AgAsSe (Pnma) was studied in derived from r2SCAN and from the RPA on formation and cohesion (on r2SCAN's orbitals), where its random-phase approximation energy of formation relative to the DFT value equals 0.039 eV atom⁻¹.